Computed values

| Compound | Symmetry | Case | Theory | Result |
|---|---|---|---|---|
| barium magnesium phosphide BaMg2P2 | P-3m1, no. 164 | (20-21) slab | r2SCAN meta-GGA | specific surface energy 0.68 J/m2 |
| HoK3Si2O7 | P63/mcm, no. 193 | - | r2SCAN meta-GGA | bulk-to-shear modulus ratio 1.88; speed of longitudinal sound waves 6.69 km s⁻¹; transverse speed of sound 3.73 km s⁻¹; Debye velocity 4.16 km s⁻¹; Debye temperature 498 K; amorphous limit of the lattice thermal conductivity 1.3 W/m·K |
| InBi2S4F | C2/m, no. 12 | - | r2SCAN with spin–orbit coupling | Seebeck coefficient along the maximum-conductivity direction at zero doping and T = 900 K -291 μV/K; undoped Seebeck coefficient along the second-best conducting direction at 900 K -96 μV/K; thermopower S at 900 K (undoped, direction of third-highest electrical conductivity) 54 μV/K |
| thallium protactinium fluoride Tl3PaF7 | Cm, no. 8 | - | r2SCAN meta-GGA | formation energy relative to the convex hull 46 meV atom⁻¹; energy of cohesion 4.65 eV per atom; ρ_calc 7.19 g/cm3; E_form (SOC) -2.889 eV per atom |